Computed values

## BaMg6Al2 (P4/mmm)
hybrid DFT (HSE06) results
DOS near EF (about ±0.2 eV): 0.343 states/eV per atom

## Mg6Ga8Al (R-3)
DFT (r2SCAN) results
Ga 4s PDOS at EF (states/eV/Ga atom): 0.10
Ga 4p PDOS at EF (states/eV/Ga atom): 0.47
Al 3p PDOS at EF (states/eV/Al atom): 0.41

## HfNb2Ru5B2 (Cmmm)
DFT (r2SCAN) results
density of states at the Fermi energy: 0.23 per eV per atom

## BaSr2RuO5 (Immm)
DFT (r2SCAN) results
plasma frequency: 1.76 eV
Fermi-surface rms average of vF: 4.25 ×10⁵ m/s
ρ·λ: 67.6 ×10⁻¹⁶ Ω m²
minimum plasma frequency: 0.08 eV
maximum plasma energy ħω_p: 3.04 eV
ρλ product along the best axis: 22.6 ×10⁻¹⁶ Ω m²

## A15 Ta3Sn, (001) in-plane biaxial strain of -2.4%
HSE12s results
DOS near EF (about ±0.2 eV): 0.783 states/eV per atom
E_strain: 28.17 meV per atom
average in-plane stress (σxx + σyy)/2 (tensile > 0): -10.35 GPa

## NbO2I (Pnma), free-standing 2D crystal, 2 ML
r2SCAN+D3(BJ) results
cleavage energy: 0.26 J/m^2

## ZrPdZn (Immm)
DFT (r2SCAN) results
Vzz(Zr): 8.69 ×10²¹ V/m²
asymmetry parameter η of the Zr EFG tensor: 0.18
magnitude of the Zr quadrupole coupling constant: 37.0 MHz
highest-frequency Zr NQR line: 11.0 MHz
Vzz(Pd): 9.47 ×10²¹ V/m²
asymmetry parameter η of the Pd EFG tensor: 0.23

## Ag2Sc2PuS6 (C2/m)
r2SCAN shifted to the HSE06 gap results
calculated absorption onset energy minus bandgap: 0.20 eV
direct-transition absorption onset at α = 10 × 10⁴ cm⁻¹: 2.72 eV
589 nm absorption coefficient due to k-conserving transitions: 6.2 per μm
limiting efficiency of a 0.5-micrometre-thick solar cell based on the direct absorption spectrum: 25.8 %

## SrCaP2 (P-62m)
DFT (r2SCAN) results
powder SHG coefficient: 2.32 pm/V
largest nonlinear optical coefficient d with fundamental and second harmonic polarised in the same direction: 3.36 pm/V
nonlinear optical Miller delta δM: 0.011 pm/V

## chalcopyrite BeSnAs2
DFT (r2SCAN) results
static relative permittivity: 13.3

## Ca4Pt3Ag (R-3m), neutral Ca_Pt (8-fold site), 32-atom simulation cell
r2SCAN+SOC results
DOS near EF (about ±0.4 eV): 0.394 states/eV per atom

## rhodium(III) oxide(II), F_O, 4c (0, 0.55, 0.25)
DD-RSH-CAM results
(+/0) thermodynamic transition level above the valence band edge: 1.98 eV
donor ionization energy (+/0): 0.57 eV

## Zr3S5Se (Cm)
rVV10 results
volume: 23.6 Å³ per atom

## krautite MnHAsO4·H2O
r2SCAN+U+rVV10 results
density ρ: 3.36 g/cm³
formation energy with respect to competing phases: 5 meV per atom
experimental value: MnHAsO4(H2O) (krautite, P21/c): density = 3.3 g/cm³ (measured specific gravity)

## CsMnCl4 (C2/m)
r2SCAN+U+rVV10 shifted to the HSE06 gap results
calculated absorption onset energy minus bandgap: 0.14 eV
direct-transition absorption onset at α = 10 × 10⁴ cm⁻¹: 2.50 eV
589 nm absorption coefficient due to k-conserving transitions: 0.00 per μm
limiting efficiency of a 0.5-micrometre-thick solar cell based on the direct absorption spectrum: 15.5 %

## ordered ZnTe0.8S0.2 (Imm2)
r2SCAN's bands fitted to HSE06's (with spin-orbit coupling) results
Eg of the adopted band structure in HSE06 with spin-orbit interaction: 1.81 eV

## Sc5Pt6Sn (Immm)
DFT (r2SCAN) results
5p-projected electron count per Sn site in the occupied bands: 3.0
occupied Sn 5p band center relative to the Fermi level: -3.91 eV

## Ti8BiSb2 (C2/m)
DFT (r2SCAN) results
bulk modulus: 101 GPa

## ordered Cd0.2Zn0.8Se0.8S0.2 (Imm2)
r2SCAN with spin–orbit coupling results
Seebeck coefficient S of the undoped material at 900 K: -659 uV/K

## Co2PtPd8 (C2/m), in the Co2PtNi8 lattice
DFT (PBEsol) results
DOS near EF (about ±0.4 eV): 1.034 states/eV per atom
spin polarization near the Fermi level: -19.87 %
largest single-site spin moment (m_max): 1.736 μB

## CsBeAs (P-6m2)
DFT (PBEsol) results
lowest zone-center optical phonon frequency (negative if imaginary): 70.11 cm^-1

## disilicon dinitride oxide (Cmc21), Mo_Si
r2SCAN with HSE06 band edges results
remark: further charges may be stable
(2-/3-) thermodynamic transition level above the valence band edge: 5.79 eV
(2-/3-) thermodynamic transition level below the conduction band edge: 0.82 eV

## orthorhombic copper germanate (Pmma)
r2SCAN+rVV10 results
remark: in its own antiferromagnetic order
net spin moment: 0.00 Bohr magnetons per atom

## LaRuSi (P4/nmm)
r2SCAN+rVV10 results
net spin moment: 0.00 Bohr magnetons per atom